Simulation summary

compound  symmetry  method  result
TaMo2SnSe8  P-6m2  DFT (LDA)  cell volume V 250.0 Å³; number of atoms in the cell 12
YB6  Pm-3m  r²SCANh  volume of the unit cell 68.18 Å³; number of atoms in the cell 7
RuPt  P4/mmm  vdW-DF-cx  conventional cell volume 28.52 Å³; number of atoms in the cell 2
WV3C4  Pmm2  TM  cell volume (8 atoms) 75.99 Å³; volume per atom 9.499 Å³
HfZrO4  R-3m  PET-OMAD-S (machine-learned potential)  unit cell volume (hexagonal axes, 18 atoms) 192.5 Å³
Ca2PbI6  R-3m  r²SCAN+rVV10  conventional cell volume (hexagonal axes, Z = 3) 1106 Å³; volume per atom 40.98 Å³
SiGe4C3  I-42m  GFN1-xTB (tight binding)  unit cell volume 241.7 Å³; number of atoms in the cell 16; volume per atom 15.10 Å³
Au2P7  C2/m  DFT-r2SCAN  cell volume 723.6 Å³; number of atoms in the cell 36
CsRbS  F-43m  DFT-r2SCAN  cell volume V 512.6 Å³; number of atoms in the cell 12
NiAl3  R-3m  EAM (force field)  unit-cell volume (hexagonal axes) 169.9 Å³; number of formula units Z 3
Rb12IClBr10  C2/m  DFT-r2SCAN  unit cell volume (48 atoms) 1705 Å³
HfMoS4  Pm  PBE+D3(BJ)  cell volume V 112.4 Å³; number of formula units Z 1; volume per atom 18.74 Å³
YMg2Zn  Cmcm  DFT-r2SCAN  unit cell volume 363.4 Å³; number of formula units Z 4
BiScO3  R-3c  WC  unit cell volume (hexagonal axes, Z = 6) 391.2 Å³
NaNbS2  P63/mmc  DFT (LDA)  unit cell volume 135.5 Å³; number of atoms in the cell 8; volume per atom 16.94 Å³
Rb2SeCl4IBr  I4mm  SCAN+rVV10  unit cell volume 547.3 Å³; number of atoms in the cell 18
Ti3Sn  Pm-3m  r²SCAN+rVV10  volume of the conventional unit cell (Z = 1) 72.96 Å³
defect chalcopyrite CdIn2Se4  I-4  r²SCAN+rVV10  unit cell volume (Z = 2) 399.8 Å³
MgGeSe2  R-3m  DFT-PBEsol  cell volume V (hexagonal axes) 254.9 Å³; number of formula units Z 3
AuInTeSe  P4mm  DFT-PBEsol  unit cell volume 190.7 Å³; number of formula units Z 2
perfluoropentacene (C22F14)  -  r²SCAN+D4  cell volume (72 atoms) 772.6 Å³
HfZrAu2  P4mm  DFT-PBEsol  cell volume V 76.35 Å³; number of formula units Z 1
MoCr4Al  F-43m  DFT-r2SCAN  unit cell volume 303.8 Å³; number of formula units Z 4; volume per atom 12.66 Å³
AlB2-type ThSi2  -  DFT-HSE06  cell volume V (3 atoms) 60.60 Å³
Sr2Ni2As2N  C2/m  DFT-r2SCAN  volume of the unit cell 264.2 Å³; number of atoms in the cell 14
Ir7RhNi2  P3m1  MACE-MPA-0 (machine-learned potential)  conventional cell volume (Z = 1) 138.0 Å³; volume per atom 13.80 Å³
MgPd5Ag2  I4/mmm  DFT-r2SCAN  unit cell volume (16 atoms) 249.6 Å³
HfS2  C2/m  DFT-r2SCAN  unit cell volume 406.3 Å³; number of atoms in the cell 18
KYbBr3  Pm-3m  MACE-MPA-0 (machine-learned potential)  unit cell volume 185.0 Å³; number of atoms in the cell 5
GeB3  Imma  DFT-r2SCAN  unit cell volume 680.3 Å³; number of atoms in the cell 64; volume per atom 10.63 Å³
PbSn  R-3m  DFT (LDA)  unit cell volume (hexagonal axes) 163.9 Å³; number of atoms in the cell 6; volume per atom 27.31 Å³
La2NiLiGe4  Amm2  DFT-PBEsol  unit cell volume (Z = 2) 309.4 Å³